Simulation summary

Calculations on a hole trapped by its own lattice distortion in AlLaO3 in Cmcm with r2SCAN meta-GGA yield an E_trap of 0.72 eV, an E_t − E_v of 1.95 eV, a distortion energy E_dist of 1.23 eV and a hopping energy barrier E_hop of 0.30 eV.